[r2SCAN meta-GGA] K2S2O6 (P321): density-of-states mass of conduction electrons = 2.6 m_e, conduction band effective density of states Nc at 300 K = 1e+20 cm⁻³, energy of the next conduction band above the lowest one = 0.09 eV, effective hole mass = 3.1 m_e, density-of-states mass md* for holes = 9.8 m_e, effective DOS Nv (T = 300 K) = 7.7e+20 cm⁻³
[HSE06+BSE] Na2TiTeO6 (R3), -0.8% biaxial strain in the (0001) plane: binding energy of the lowest Q = 0 exciton = 1.028 eV, EX (lowest bright state) = 3.651 eV, RI at 589 nm (incl. excitons) = 2.031